DFT results

We ran PBEsol on TiNbRh₆Pb₄ in #65 (remark: without LO-TO splitting) and found that its highest phonon wavenumber at q = 0 (without LO–TO splitting) is 243 1/cm.